## Au₂Si₂Sr (I4/mmm, no. 139)
r2SCAN with the coupling to phonons results
r2SCAN Sommerfeld coefficient: 5.24 mJ/(mol K²)

## Y2AlSi3 (Imm2)
r2SCAN with the coupling to phonons results
r2SCAN Sommerfeld coefficient: 8.23 mJ/(mol K²)

## PoTh (Pm3̄m, no. 221)
r2SCAN with the coupling to phonons results
r2SCAN Sommerfeld coefficient: 2.33 mJ/(mol K²)

## Pt5HgSi (P4/mmm)
r2SCAN with the coupling to phonons results
r2SCAN Sommerfeld coefficient: 16.22 mJ/(mol K²)

## AsPb₄Se₃ (R3̄m, no. 166)
r2SCAN with the coupling to phonons results
r2SCAN Sommerfeld coefficient: 16.87 mJ/(mol K²)

## YRh3B2 (P6/mmm)
r2SCAN with the coupling to phonons results
r2SCAN Sommerfeld coefficient: 8.92 mJ/(mol K²)